{"formula": "intermetallic Mg5PdZn2", "sg": "#69", "case": "Cu-on-Pd substitution (Cu_Pd), 1 of 4 replaced", "xc": "DFT (PBEsol)", "remark": "doubtful: the k-mesh, or the interpolation on it, may be too coarse", "a-axis length [angstrom]": 9.679, "length of lattice vector b [angstrom]": 9.785, "unit-cell parameter c [angstrom]": 12.51}
{"formula": "Zr3Pt2RhZn3", "sg": "P-62m", "xc": "DFT (PBEsol)", "frequency of the lowest Γ-point optical mode (negative values denote imaginary frequencies) [cm^-1]": 94.05}
{"formula": "cobalt cadmium nitride Co3CdN", "sg": "#221", "case": "(110) face, outermost layer a half layer of Co, subsurface CoCdN", "xc": "r2SCAN meta-GGA", "direction-averaged surface stress (tensile positive) [N/m]": 1.1}
{"formula": "NiGe", "sg": "P63/mmc", "case": "on the lattice of NiSn", "xc": "DFT-LDA", "remark": "without LO-TO splitting", "top zone-centre optical mode [cm^-1]": 235}
{"formula": "wurtzite BP", "sg": "P63mc", "case": "+0.8% uniaxial strain along [0001]", "xc": "DFT (PBEsol)", "frequency of the lowest Γ-point optical mode (negative values denote imaginary frequencies) [cm^-1]": 211.8, "average κL at 300 K [W m⁻¹ K⁻¹]": 427.4, "phonon thermal conductivity perpendicular to the c-axis at 300 K [W m⁻¹ K⁻¹]": 460.6, "phonon thermal conductivity along the c-axis at 300 K [W m⁻¹ K⁻¹]": 361.1, "directionally averaged lattice thermal conductivity at 300 K without isotope scattering [W m⁻¹ K⁻¹]": 467.7, "observed": "unstrained BP (F-43m): thermal conductivity = 540 W/(m K); unstrained BP (cubic, F-43m): thermal conductivity = 500 W/(m K) (298 K); unstrained BP (zincblende, F-43m): thermal conductivity = 4.6 W/(cm K)"}
{"formula": "intermetallic Ni4IrPd3", "sg": "#139", "case": "Mössbauer signal from 193Ir nuclei", "xc": "r2SCAN meta-GGA", "Ir IS vs. Ir metal [mm/s]": 0.42}
{"formula": "delafossite CuScO2", "sg": "#166", "case": "Cu self-interstitial (Cu_i), under the most favorable growth conditions for the defect", "xc": "r2SCAN with HSE06 band edges", "defect formation enthalpy with the Fermi energy at midgap [eV]": 2.23}
{"formula": "intermetallic CuAuZn6", "sg": "#2", "xc": "r2SCAN meta-GGA", "Drude plasma frequency [eV]": 7.18, "square root of the mean-square Fermi velocity [×10⁵ m/s]": 11.2, "figure of merit ρ0λ [×10⁻¹⁶ Ω m²]": 11.2, "minimum plasma frequency [eV]": 7.15, "maximum Drude plasma frequency [eV]": 7.23, "best-axis ρλ [×10⁻¹⁶ Ω m²]": 10.9}
{"formula": "intermetallic Ir2CuSn4", "sg": "#166", "xc": "r2SCAN meta-GGA", "incompressibility [GPa]": 116}
{"formula": "C14H12CuN6NiO2", "sg": "C2/c", "xc": "r2SCAN+rVV10 shifted to the HSE06 gap", "n∞": 1.75, "optical dielectric constant": 3.06, "n(589 nm)": 1.78, "long-wavelength birefringence": 0.343, "double refraction for 589 nm light": 0.365, "Abbe value": 32}
{"formula": "Ba2GeS3F2", "sg": "#62", "xc": "r2SCAN meta-GGA", "bulk-to-shear modulus ratio": 1.87, "longitudinal sound velocity [km/s]": 4.24, "transverse wave speed cT [km/s]": 2.37, "mean sound speed [km/s]": 2.64, "Debye characteristic temperature [K]": 276, "theoretical minimum κL [W m⁻¹ K⁻¹]": 0.62}
{"formula": "magnesium beryllium zinc telluride Mg2Be2ZnTe5", "sg": "#160", "case": "at 1 GPa", "xc": "HSE06 hybrid DFT", "computed band gap [eV]": 0.00}
{"formula": "MnAl2Te4", "sg": "I-42m", "case": "+3.38% shear strain between [001] and [110]", "xc": "r2SCAN+rVV10", "magnetization M [μB per atom]": 0.00}
{"formula": "calcium rhodium oxide CaRh2O4", "sg": "#62", "xc": "r2SCAN meta-GGA", "frequency of the highest phonon mode [cm^-1]": 668, "maximum ωLO(Γ) [cm^-1]": 668, "average phonon wavenumber [cm^-1]": 376, "Debye temperature from the mean phonon frequency [K]": 722, "width of the widest forbidden frequency range between phonon bands [cm^-1]": 50, "phonon zero-point energy EZP [meV per atom]": 70.0}
{"formula": "Nb3B4(001) covered by Ag3Sn(001)", "xc": "r2SCAN+rVV10", "ideal work of separation [J m⁻²]": 3.05, "shortest film–substrate distance [angstrom]": 2.80, "ΔΦ (Ag3Sn relative to Nb3B4) [eV]": 0.32}
{"formula": "Zn4SSe2Te", "sg": "#115", "xc": "PBEsol+D3", "computed minimum direct energy gap [eV]": 1.050}